* tetragonal ordered Mg0.5Zn0.5In (P4/mmm): r2SCAN meta-GGA E_f -0.02 eV/atom
* Sc2CoPtC (P4/mmm): r2SCAN meta-GGA average on-site plus induced spin moment μ_s per Co 1.26 μ_B
* rhombohedral calcium palladium germanide Ca2Pd6Ge (R-3m): r2SCAN meta-GGA (ρλ)_max (worst transport axis) 26.9 ×10⁻¹⁶ Ω m²
* triclinic C22H18N2O4 (P-1): r2SCAN+rVV10 effective mass of electrons along the crystallographic a axis 3.0 m_0
* orthorhombic lanthanum yttrium selenide LaYSe3 (Pnma), evaluated at temperature T = 300 K: r2SCAN+rVV10 third-order force as a percentage of the second-order force for classical thermal displacements 16, 4ph percentage of the scattering rate of heat-carrying modes 6, Wigner coherence term as a percentage of total κ_L 11
* VPtS4 (C2/m), neutral S vacancy (next to 2 Pt and 1 V), 36-atom cell, from the pure elements: r2SCAN+D3(BJ) energy of formation 1.61 eV
* hexagonal GaS(0001) on cubic ZrO2(111): r2SCAN+rVV10 ideal work of separation 0.465 J/m2, minimum atom–atom distance between film and substrate 3.26 Å, interfacial dipole energy -0.673 eV
* triclinic C12H16Cl3N8Rh (P-1): r2SCAN+rVV10 E_f -0.14 eV/atom
* cubic calcium magnesium oxide Ca3MgO (Pm-3m): r2SCAN meta-GGA imaginary part of the interband dielectric function at 0.5 eV 11, imaginary part of the interband dielectric function at 0.75 eV 4.0, imaginary part of the interband dielectric function at 1 eV 2.3, imaginary part of the interband dielectric function at 1.25 eV 1.9, imaginary part of the interband dielectric function at 1.5 eV 2.7, imaginary part of the interband dielectric function at 2 eV 10
* rhombohedral NiGeO3 (R-3): Boltzmann equation in the hybrid HSE06 (remark: without scattering by spins) ratio of κ_L along the most conductive direction to that along the least conductive at 300 K (Boltzmann transport, HSE06) 1.13, smallest eigenvalue of κ_lat (HSE06, phonon BTE, T = 300 K) 15.58 W/m·K, κ_l,avg (HSE06, T = 300 K) 16.94 W/m·K
* triclinic UTe4Br5 (001) surface (P-1), terminated by Br over Br and Br: r2SCAN+rVV10 site-projected magnetic moment of the outermost U atoms 1.94 μ_B
* Na3PdAs3 (C2/m): r2SCAN meta-GGA (ρλ)_max (worst transport axis) 47.2 ×10⁻¹⁶ Ω m²